Simulation summary

Within full matrix elements in PBEsol, on HSE06's bands, BeSiP2 (space group I-42d) (carriers: electrons) is found to have an electron mobility calculated with full electron–phonon matrix elements of 550 cm²/(V s).
BaZnOTe (space group P6_3mc) was studied in full matrix elements in PBEsol, on HSE06's bands, where its electron mobility calculated with full electron–phonon matrix elements equals 180 cm²/(V s) and its mobility of holes computed using the full matrix elements equals 48 cm²/(V s).